Computed values

rubidium beryllium phosphide (RbBeP) in P63/mmc
functional: LDA
mean electron effective mass: 0.31 m_e

BaAgSF in P4/nmm, Ag on Ba's site, in the growth that favours it most
functional: r²SCAN with HSE06 band edges
formation energy with Fermi level at valence band top (charge 0): 2.28 eV
formation energy with Fermi level at valence band top (charge -1): 2.35 eV
formation energy with Fermi level at valence band top (charge -2): 5.07 eV
formation energy with Fermi level at valence band top (charge -3): 7.93 eV

La2Pd3Zn6 in P-62m, (10-10) surface, 6.6 Å film
functional: HISS
calculated band gap: 0.0 eV

yttrium antimonide (Y5Sb3) in P63/mcm
functional: r²SCAN+rVV10
states at Fermi level with spin-orbit coupling: 0.61 per eV per atom

strontium oxide (SrO2) in I4/mmm
functional: HSE06
calculated least direct gap: 4.67 eV

zinc-blende SiGe in F-43m, +3.6% uniaxial strain along [001]
functional: PET-OMAD-S (machine-learned potential)
lowest optical phonon at the zone centre (negative if imaginary): 395.6 cm⁻¹

Pd-Pt-Zn compound Pd3Pt3Zn in P63/m
functional: r2SCAN
field gradient Vzz (Pd): 1.40 ×10²¹ V/m²
field gradient's asymmetry (Pd): 0.54
quadrupole coupling size (Pd): 22.3 MHz
highest NQR line (Pd): 6.36 MHz
field gradient Vzz (Zn): 2.23 ×10²¹ V/m²
field gradient's asymmetry (Zn): 0.00

amorphous Al0.7Sc0.3O1.5 on GaN
functional: dielectric-dependent PBE0
remark: a learned potential made the glass
calculated insulator gap: 6.778 eV

PrSm3S6 in P21/m
functional: r²SCAN+rVV10 shifted to the HSE06 gap
refractive index at 589 nm (along a): 2.69
refractive index at 589 nm (along b): 2.72
refractive index at 589 nm (perpendicular to the ab plane): 2.73

KSbB2O6 in Cc
functional: r2SCAN
electrons per atom (filled shells, K 3p): 6.0
band centre from the valence band top (filled shells, K 3p): -10.95 eV
electrons per atom (filled shells, Sb 5s): 0.7
band centre from the valence band top (filled shells, Sb 5s): -8.71 eV
electrons per atom (filled shells, Sb 5p): 1.1
band centre from the valence band top (filled shells, Sb 5p): -5.33 eV

cubic ZnSe(110)/cubic AlAs(110) heterojunction
functional: r²SCAN+rVV10 with HSE06 band edges
remark: this method missed its lab check
conduction offset (film less substrate): -0.17 eV

Ac2(CN2)Se2 in C2/m
functional: r2SCAN
formation energy: -1.6 eV/atom

vanadium nickel germanide (V2Ni8Ge) in C2/m
functional: r2SCAN
volume: 11 Å³/atom

ClF3 in Pnma
functional: r²SCAN + spin-orbit coupling
r2SCAN gap with the coupling: 3.23 eV

orthorhombic CaMnO3(010)/tetragonal SrTiN2(001) heterojunction
functional: r²SCAN+rVV10 with HSE06 band edges
valence offset (film less substrate): -1.28 eV
conduction offset (film less substrate): -1.29 eV

a-AlNO (atomic ratio Al:N:O = 42.9:14.3:42.9), nitrogen self-interstitial, mean over sites
functional: HSE06
remark: this method failed its lab check in oxides; a learned potential made the glass
transition level above valence band (-1/-3): 3.02 eV
transition level below conduction band (-1/-3): 1.55 eV
transition level above valence band (0/-3): 2.78 eV
transition level below conduction band (0/-3): 1.79 eV